{"compound": "Zr2N", "space_group": "I4_1/amd", "system": "under biaxial strain of +3% in the (001) plane", "method": "HSE06", "lowest optical phonon at the zone centre (negative if imaginary) [cm⁻¹]": 164.8}
{"compound": "Sr4SbAsO", "space_group": "I4mm", "system": "lanthanum substituting for strontium, at (0, 0.5, 0.16) on the 4b Wyckoff position", "method": "r²SCAN+rVV10 with HSE06 band edges", "transition level above valence band (+1/0) [eV]": 1.73, "transition level below conduction band (+1/0) [eV]": 0.01}
{"compound": "LaAuSi2", "space_group": "R-3m", "method": "PBEsol", "elastic constant C13 [GPa]": 73.99, "elastic constant C33 [GPa]": 126.1, "elastic constant C44 [GPa]": 60.58, "Drude plasma energy (mean over directions) [eV]": 2.494, "Drude plasma energy (in the basal plane) [eV]": 2.540, "Drude plasma energy (along c) [eV]": 2.399}
{"compound": "Y2Ni3B6", "space_group": "Cmmm", "method": "r2SCAN", "largest atomic moment [μB]": 0.31, "magnetisation [T]": 0.06, "size of the spin polarisation at Fermi level [%]": 17, "lead of parallel spins over the best other order [meV per magnetic atom]": 4}
{"compound": "TaO(AsO4)", "space_group": "P4/n", "method": "r2SCAN", "elastic constant (C16) [GPa]": 1.2}
{"compound": "Mg3P2", "space_group": "Ia-3", "system": "silicon substituting for phosphorus, site at 0 0 0, multiplicity 8, Wyckoff letter a", "method": "r²SCAN with HSE06 band edges", "zero phonon line (electron capture at charge 0) [eV]": 1.24, "relaxation energy (electron capture at charge 0) [eV]": 0.37, "mean phonon energy (electron capture at charge 0) [meV]": 38, "emission peak if radiative (electron capture at charge 0) [eV]": 0.87}
{"compound": "MgSc2NbO5N", "space_group": "P1", "method": "r2SCAN", "volume [Å³ per atom]": 11.5}
{"compound": "GdMnGe2O7", "space_group": "Cmme", "system": "calculated at 600 K", "method": "r²SCAN+U", "frequency below which heat is carried (50%) [cm-1]": 66, "frequency below which heat is carried (90%) [cm-1]": 269}
{"compound": "V2FePt2", "space_group": "C2/m", "method": "r2SCAN", "electrons per atom (filled shells, V 3d)": 3.9, "band centre from the Fermi level (filled shells, V 3d) [eV]": -2.10, "electrons per atom (filled shells, Fe 3d)": 6.6, "band centre from the Fermi level (filled shells, Fe 3d) [eV]": -2.99, "electrons per atom (filled shells, Pt 5d)": 8.9, "band centre from the Fermi level (filled shells, Pt 5d) [eV]": -4.23}
{"compound": "NbPd3Pt4", "space_group": "I4/mmm", "method": "r2SCAN", "volume [Å³ per atom]": 15.3}
{"compound": "ordered BeSn0.5Ge0.5PAs", "space_group": "C2", "method": "PBEsol", "remark": "without LO-TO splitting", "highest zone-center phonon frequency [cm⁻¹]": 585}
{"compound": "Hf3SnO8", "space_group": "P-43m", "method": "LDA", "calculated band gap [eV]": 4.16}